DFT results

formula; space group; functional; ΔH_f [eV per atom]
Ni2IrGa3; P4/mmm; r²SCAN; -0.4